Simulation summary

Crystal; Symmetry; Functional; Remark; Onset of direct absorption at 1 per μm [eV]; Theoretical onset above band gap [eV]; Onset of direct absorption at 10 per μm [eV]; Direct absorption at 589 nm [per μm]; Efficiency of an ideal solar cell 0.5 μm thick by direct absorption [%]
monoclinic Na3Mn(CO3)(PO4); P21/m; r2SCAN+U shifted to the HSE06 gap; -; 6.24; 1.35; 7.46; 0.00; 0.0
triclinic Li4As2O7; P-1; r2SCAN shifted to the HSE06 gap; -; 6.34; 0.34; 6.92; 0.00; 0.0
monoclinic CsCdGaBr4; P21/m; r2SCAN+rVV10 shifted to the HSE06 gap; -; 3.76; 0.12; 3.99; 0.00; 0.4
C18H26N4O12Zn; P-1; r2SCAN+rVV10 shifted to the HSE06 gap; -; 4.78; 0.32; 4.83; 0.00; 0.0
triclinic C20H20N4O6S2; P-1; r2SCAN+rVV10 shifted to the HSE06 gap; -; 3.88; 0.04; 3.89; 0.00; 0.1
orthorhombic K3Mn2Br3Cl4; Immm; r2SCAN+U+rVV10 shifted to the HSE06 gap; -; 5.13; 0.20; 5.31; 0.00; 0.0
trigonal PbYInCl6; P-31c; r2SCAN shifted to the HSE06 gap with spin–orbit coupling; -; 3.63; 0.05; 3.76; 0.00; 0.8
triclinic C13H11NS2; P-1; r2SCAN+rVV10 shifted to the HSE06 gap; -; 3.06; 0.10; 3.08; 0.00; 3.8
triclinic K4BeO3; P-1; r2SCAN shifted to the HSE06 gap; -; 3.92; 0.43; 5.68; 0.00; 0.1
rhombohedral Ba6Lu2W3O18; R-3m; r2SCAN shifted to the HSE06 gap; -; 4.19; 0.08; 4.65; 0.00; 0.0
AgUF6; P42/mcm; r2SCAN+U shifted to the HSE06 gap; -; 3.84; 0.09; 3.91; 0.00; 0.2
monoclinic Ba3(SeO3)2Br2; C2/c; r2SCAN shifted to the HSE06 gap; -; 5.65; 0.09; 6.08; 0.00; 0.0
monoclinic LiSr2AtO6; C2/m; r2SCAN shifted to the HSE06 gap; -; 3.21; 0.41; 3.61; 0.00; 2.5
monoclinic BiMgO2F; P21/m; r2SCAN shifted to the HSE06 gap; -; 4.97; 0.10; 5.09; 0.00; 0.0
M′-type NdTaO4; -; r2SCAN shifted to the HSE06 gap; 4f levels left out; 5.99; 0.40; 6.24; 0.00; 0.0
rhombohedral K2Np(BO3)2; R-3m; r2SCAN shifted to the HSE06 gap; -; 4.04; 0.31; 5.76; 0.00; 0.1